{"compound": "Pb2CdSTe2", "space_group": "P-3m1, No. 164", "method": "GGA-PBEsol", "V/N [Å³/atom]": 28.5}
{"compound": "Be4CoS5", "space_group": "I-4, No. 82", "method": "r²SCAN", "bulk modulus [GPa]": 93}
{"compound": "Cs5Bi3B2S10", "space_group": "P2/m", "system": "gap: HSE06, wavelength: 589, thickness: 500", "method": "r2SCAN+rVV10 with independent particles and HSE06's gap, where absorption reaches 1 per μm", "remark": "by direct transitions alone, 0.23 eV above the indirect gap", "photon energy at α = 1 × 10⁴ cm⁻¹ [eV]": 2.36}
{"compound": "D019 Mg3Sn", "method": "DFT-LDA", "frequency of the lowest Γ-point optical mode (negative values denote imaginary frequencies) [cm^-1]": 81.68}
{"compound": "LiNbMoO6", "space_group": "R3, No. 146", "method": "DD-r2SCANH with spin-orbit coupling", "calculated electronic band gap [eV]": 4.57}
{"compound": "ErTeI", "space_group": "Pmmn", "system": "temperature: 300, carriers: holes, doping: 19", "method": "perturbation theory (PBEsol)", "optical dielectric constant (AMSET input)": 6.7}
{"compound": "PrMgIrSn", "space_group": "F-43m, No. 216", "method": "r²SCAN", "V/N [Å³/atom]": 20.6}
{"compound": "ZrCl3", "space_group": "P63/mcm, No. 193", "system": "(10-10) in-plane biaxial strain of -3.6%", "method": "DFT-LDA", "E_strained − E_unstrained [meV per atom]": 15.89, "average in-plane normal stress (+ tensile, − compressive) [GPa]": -3.384}
{"compound": "NiMn(CN)3", "space_group": "C2/m, No. 12", "method": "r²SCAN", "crystallographic density Dx [g/cm³]": 2.87, "E_hull (compound itself excluded from the hull) [meV per atom]": 296, "cohesive energy Ec [eV/atom]": 5.50}
{"compound": "marcasite-type OsP2", "space_group": "Pnnm, No. 58", "system": "temperature: 300, grain: 50", "method": "r²SCAN", "largest principal value of the r2SCAN BTE lattice thermal conductivity tensor at room temperature [W/m·K]": 40.39, "worst-direction phonon thermal conductivity kph at room temperature (Boltzmann transport, r2SCAN) [W/m·K]": 37.72, "ratio of κL in the most conductive direction to that in the least conductive at room temperature (Boltzmann transport, r²SCAN)": 1.07, "direction-averaged phonon thermal conductivity of the isotopically pure crystal at room temperature from the Boltzmann transport equation with r2SCAN [W/m·K]": 39.80, "mean relative spectral width of the phonon modes at room temperature from Boltzmann transport theory at the r²SCAN level [%]": 0.5, "fraction of the phonon thermal conductivity carried by interband tunneling at room temperature (r2SCAN BTE) [%]": 0.0}
{"compound": "In4PBi3", "space_group": "Amm2", "system": "+1% uniaxial strain along [010], other dimensions held", "method": "MACE-MPA-0 (machine-learned potential)", "E_strained − E_unstrained [meV per atom]": 0.482, "uniaxial stress (tension positive) [GPa]": 0.529}
{"compound": "Cs2KAs", "space_group": "P63/mmc, No. 194", "method": "r2SCAN+rVV10", "crystallographic density Dx [g/cm³]": 3.68, "cohesive energy Ec [eV/atom]": 1.86}